First-principles data

Task: estimate the PBEsol result for YNiIn2 (space group I4mm).
Answer: volume of the unit cell (80 atoms) 1586 Å³

Task: estimate the PBEsol result for PdNiSi2 (space group Pmn2_1).
Answer: volume of the unit cell (Z = 2) 105.9 Å³

Q: What does r²SCAN give for CsRb3InHf2ZrSbO12 (space group P1)?
A: The volume of the unit cell (21 atoms) is 363.5 Å³.

Task: estimate the r²SCAN result for Pt9Cd2In (space group P-3m1).
Answer: volume of the unit cell 193.1 Å³, number of formula units Z 1 and volume per atom 16.10 Å³

Task: estimate the r²SCAN result for Ta3N5 (space group Cmcm).
Answer: volume of the unit cell (Z = 4) 409.0 Å³

Q: What does LDA give for InAl3As2P2 (space group P3m1)?
A: The volume of the unit cell is 179.4 Å³ and the number of formula units Z is 1.

Q: What does PET-OMat-S (machine-learned potential) give for Ag2O3 (space group Pn-3m)?
A: The volume of the unit cell (10 atoms) is 131.4 Å³.

Task: estimate the r²SCAN result for ZrTiCo2 (space group Fm-3m).
Answer: volume of the unit cell 239.8 Å³ and number of atoms in the cell 16

Task: estimate the r²SCAN-L result for K3InBr4 (space group I4/mmm).
Answer: volume of the unit cell 569.5 Å³ and number of atoms in the cell 16

Q: What does r²SCAN give for AuSnSb (space group R3m)?
A: The volume of the unit cell (hexagonal axes) is 683.1 Å³ and the number of formula units Z is 9.

Task: estimate the r²SCAN result for K3NaAu2As2 (space group Pm).
Answer: volume of the unit cell 223.3 Å³, number of formula units Z 1 and volume per atom 27.91 Å³

Q: What does r²SCANh give for HoPt3 (space group Pm-3m)?
A: The volume of the unit cell is 67.20 Å³ and the number of atoms in the cell is 4.

Q: What does PET-OMat-S (machine-learned potential) give for La2AgPt5Al4 (space group Cmmm)?
A: The volume of the unit cell is 450.9 Å³ and the number of atoms in the cell is 24.

Task: estimate the r²SCAN result for SrAg2Sn3 (space group P6/mmm).
Answer: volume of the unit cell 158.0 Å³ and number of formula units Z 1

Q: What does PET-OMat-S (machine-learned potential) give for Mn3InC (space group Pm-3m)?
A: The volume of the unit cell is 60.15 Å³ and the number of atoms in the cell is 5.

Task: estimate the PET-MAD-S 1.6 (machine-learned potential) result for AuAgTe4 (space group P2/c).
Answer: volume of the unit cell (Z = 2) 351.6 Å³

Task: estimate the HSE06 result for CaCuSn (space group P4/nmm).
Answer: volume of the unit cell 142.0 Å³ and number of atoms in the cell 6

Task: estimate the MACE-MPA-0 (machine-learned potential) result for ordered Ge0.4Si0.6C (space group R3m).
Answer: volume of the unit cell (hexagonal axes, 30 atoms) 350.8 Å³

Q: What does r²SCAN+rVV10 give for Tl5V2Cl9 (space group F222)?
A: The volume of the unit cell is 1736 Å³, the number of atoms in the cell is 64 and the volume per atom is 27.13 Å³.

Task: estimate the HSE06 result for Ruddlesden-Popper K3Mn2F7.
Answer: volume of the unit cell 382.8 Å³, number of atoms in the cell 24 and volume per atom 15.95 Å³

Q: What does r²SCAN+U give for Sr2NiPtO6 (space group C2/m)?
A: The volume of the unit cell (20 atoms) is 245.0 Å³ and the volume per atom is 12.25 Å³.

Task: estimate the r²SCAN result for Y6CuZn5 (space group Cmmm).
Answer: volume of the unit cell 536.2 Å³ and number of atoms in the cell 24

Task: estimate the PBEsol result for TaNbP2 (space group P-6m2).
Answer: volume of the unit cell 62.14 Å³, number of formula units Z 1 and volume per atom 15.54 Å³

Q: What does MACE-MPA-0 (machine-learned potential) give for K2Sn2O5 (space group C2/m)?
A: The volume of the unit cell (18 atoms) is 342.5 Å³.